Simulation summary

Holes in BaCaPb (Pnma) was studied in r²SCAN + spin-orbit coupling (remark: The undoped crystal's own electrons and holes change the coefficient by 10 μV/K or more up to 10¹⁹ per cm³ at 600 K and up to 10²⁰ at 900 K, and the second set's often at heavier doping and lower temperature too. Those values, of which some even have their sign reversed, hang on the gap, and on giving electrons and holes the same relaxation time. r2SCAN usually makes a gap too narrow), where its Seebeck coefficient α for a doping density of 1e+18/cm³ at 300 K equals 541 uV/K, its Seebeck coefficient α for a doping density of 1e+19/cm³ at 300 K equals 351 uV/K, its Seebeck coefficient α for a doping density of 1e+20/cm³ at 300 K equals 160 uV/K and its Seebeck coefficient α for a doping density of 1e+21/cm³ at 300 K equals 33 uV/K.